Computed values

With r²SCAN, we obtain for Os₃W (#194) an energy above hull of 0.0 meV/atom, a cohesive energy of 8.13 eV/atom, a states at Fermi level of 0.79 per eV per atom, an unenhanced Sommerfeld coefficient of 7.48 mJ/(mol K²), a density of 21.68 g/cm³ and a formation energy with spin-orbit coupling of -0.058 eV/atom. Calculations on SrNiP (P213) with r²SCAN yield an energy above hull of 53 meV/atom, a cohesive energy of 4.23 eV/atom, a states at Fermi level of 0.31 per eV per atom, an unenhanced Sommerfeld coefficient of 2.19 mJ/(mol K²) and a density of 5.04 g/cm³.